DFT results

## wurtzite-derived Zn₂PN₃
r²SCAN results
elastic constant C44: 107 GPa
elastic constant C55: 91.3 GPa
elastic constant C66: 95.3 GPa

## LiTlCrO₄ (P6₃)
r²SCAN results
elastic constant C11: 44.3 GPa
elastic constant C12: 22.5 GPa
elastic constant C13: 23.1 GPa
elastic constant C33: 66.1 GPa
elastic constant C44: 12.9 GPa

## Cr2MoO8 (Cmm2)
r2SCAN+U+rVV10 results
elastic constant C11: 259 GPa
elastic constant C12: 103 GPa
elastic constant C13: 43.3 GPa
elastic constant C22: 284 GPa
elastic constant C23: 51.2 GPa
elastic constant C33: 37.9 GPa

## Cu₃TaTeSe₂S (Cm)
r²SCAN results
elastic constant C11: 67.9 GPa
elastic constant C12: 28.2 GPa
elastic constant C13: 18.5 GPa
elastic constant C22: 69.7 GPa
elastic constant C23: 19.9 GPa
elastic constant C33: 82.0 GPa

## YOsH₅ (Cmcm)
r²SCAN results
elastic constant C11: 193 GPa
elastic constant C12: 57.1 GPa
elastic constant C13: 46.2 GPa
elastic constant C22: 153 GPa
elastic constant C23: 30.8 GPa
elastic constant C33: 232 GPa

## TaS₃ (P2₁/m)
r2SCAN+rVV10 results
elastic constant C44: 43.4 GPa
elastic constant C55: 42.5 GPa
elastic constant C66: 30.4 GPa
elastic constant C15: 18.7 GPa
elastic constant C25: 13.0 GPa
elastic constant C35: 46.7 GPa

## MgZnS2 (Cm)
r²SCAN results
elastic constant C11: 108 GPa
elastic constant C12: 45.0 GPa
elastic constant C13: 51.3 GPa
elastic constant C22: 106 GPa
elastic constant C23: 51.4 GPa
elastic constant C33: 103 GPa

## Zn₂VIO₇ (Pc)
r²SCAN results
elastic constant C11: 148 GPa
elastic constant C12: 72.3 GPa
elastic constant C13: 53.2 GPa
elastic constant C22: 112 GPa
elastic constant C23: 51.2 GPa
elastic constant C33: 113 GPa

## Au₄SnSb (P1)
r²SCAN results
elastic constant C11: 102 GPa
elastic constant C12: 87.4 GPa
elastic constant C13: 82.6 GPa
elastic constant C22: 129 GPa
elastic constant C23: 84.4 GPa
elastic constant C33: 101 GPa

## LuScO₂ (R3̄m)
r²SCAN results
elastic constant C11: 193 GPa
elastic constant C12: 72.3 GPa
elastic constant C13: 97.5 GPa
elastic constant C33: 291 GPa
elastic constant C44: 56.7 GPa
elastic constant C14: -11.9 GPa

## C₁₂H₁₀Cl₂HgN₄ (P1̄)
r2SCAN+rVV10 results
elastic constant C44: 5.7 GPa
elastic constant C55: 7.9 GPa
elastic constant C66: 8.1 GPa
elastic constant C14: -0.4 GPa
elastic constant C15: 4.2 GPa
elastic constant C16: -0.6 GPa

## KLaP4O12 (P21)
r²SCAN results
elastic constant C11: 76.4 GPa
elastic constant C12: 15.1 GPa
elastic constant C13: 34.2 GPa
elastic constant C22: 82.7 GPa
elastic constant C23: 27.3 GPa
elastic constant C33: 89.0 GPa